DFT results

Crystal; Symmetry; Theory; Remark; Formation energy [eV per atom]
AuCu4In; No. 12; r2SCAN-L; doubtful: it includes the strain energy of another functional's geometry; 0.0